hexagonal TiSiC2 (P6_3mc, No. 186) was studied in WC (remark: doubtful), where its hole effective mass m_h* harmonically averaged over directions equals 1.560 mₑ.
Within LDA, triclinic C6H2B2Cl2Se4 (P-1, No. 2) (remark: doubtful) is found to have a hole effective mass m_h* harmonically averaged over directions of 3.013 mₑ.
Within PBEsol, rhombohedral La2NiZrO6 (R-3, No. 148) (remark: not the ground state; doubtful) is found to have a hole effective mass m_h* harmonically averaged over directions of 1.003 mₑ.
Within PBEsol, LiTlRuH6 (P312) is found to have a hole effective mass m_h* harmonically averaged over directions of 0.470 mₑ, a G_H of 9.52 GPa, an isotropic Young's modulus in the Voigt–Reuss–Hill (VRH) scheme of 26.45 GPa, an elastic constant C11 of 108.1 GPa and an elastic constant C12 of 60.05 GPa.
Within PBEsol, zinc-blende AlP (F-43m) is found to have a hole effective mass m_h* harmonically averaged over directions of 0.343 mₑ.
tetragonal AgMg2GaS4 (I-42m, No. 121) was studied in r²SCAN, where its hole effective mass m_h* harmonically averaged over directions equals 1.988 mₑ and its maximum phonon frequency at Γ (simulation cell) equals 355.7 cm-1.
Within v2-sregTM, tetragonal InAlB2P4 (I-42m, No. 121) is found to have a hole effective mass m_h* harmonically averaged over directions of 0.295 mₑ.
Within r²SCAN+D3(BJ)-ATM, triclinic C7H5NO5 (P-1, No. 2) (+1.5% biaxial strain in the (001) plane, other dimensions held) (remark: doubtful) is found to have a hole effective mass m_h* harmonically averaged over directions of 4.228 mₑ.
BaSrGa4O8 (P-31m) was studied in r²SCAN+D3(BJ)-ATM (remark: doubtful), where its hole effective mass m_h* harmonically averaged over directions equals 3.134 mₑ.
tetragonal BaLi2O2 (I4_1/amd, No. 141) was studied in r²SCAN, where its hole effective mass m_h* harmonically averaged over directions equals 1.155 mₑ.
Within r²SCAN, rhombohedral CdZnSSe (R3m, No. 160) (+1.12% shear strain between [1-100] and [0001]) is found to have a hole effective mass m_h* harmonically averaged over directions of 0.373 mₑ, an E(ε) − E(0) of 0.144 meV atom⁻¹ and a shear stress τ of 0.187 GPa.
Within PBEsol, tetragonal Ga4NAs2Sb (I-42m, No. 121) (remark: doubtful: the gap is so narrow that the bands may be inverted) is found to have a hole effective mass m_h* harmonically averaged over directions of 0.071 mₑ.
tetragonal Sr4TeSe3 (P4/mmm, No. 123) was studied in MS-PBEl, where its hole effective mass m_h* harmonically averaged over directions equals 0.450 mₑ.
Within HISS, triclinic C6H6N4O2 (P-1, No. 2) (+2% biaxial strain in the (100) plane) (remark: doubtful) is found to have a hole effective mass m_h* harmonically averaged over directions of 4.726 mₑ.
Within r²SCAN+D3(BJ), tetragonal Ag2LiAsSe4 (I-4, No. 82) is found to have a hole effective mass m_h* harmonically averaged over directions of 0.380 mₑ.
rhombohedral CaZn2TeO6 (R3, No. 146) was studied in r²SCAN+D3(BJ), where its hole effective mass m_h* harmonically averaged over directions equals 3.436 mₑ.